With r2SCAN meta-GGA, we obtain for Ti₂CuSn in No. 123 a Re εr at 633 nm wavelength of 2.8 and an imaginary part of the dielectric function at 633 nm of 18. Calculations on La₂MgCu₃ in No. 164 with r2SCAN meta-GGA yield a Re εr at 633 nm wavelength of -5.0 and an imaginary part of the dielectric function at 633 nm of 18. Calculations on ZrTaNb2 in Fm-3m with r2SCAN meta-GGA yield a Re εr at 633 nm wavelength of -6.9 and an imaginary part of the dielectric function at 633 nm of 7.8. With r2SCAN meta-GGA, we obtain for RhPdPtSn in No. 216 a Re εr at 633 nm wavelength of -0.77 and an imaginary part of the dielectric function at 633 nm of 20.